Calculated properties

## YAcCu2Ge2 (space group P-3m1, No. 164)
r2SCAN results
lightness (L*): 74
redness (a*): 3
CIELAB b*: 10
C*_ab: 11